Crystal, Symmetry, Case, Theory, Remark, Density of states within about 0.2 eV of the Fermi level [states/eV per atom]
trigonal HfMoSi₂C₄, P3m1, biaxially strained by +1% in the (0001) plane, rev-vdW-DF2, "doubtful: the average over energy may be far from the value at the Fermi level itself, and can even change the other way", 0.341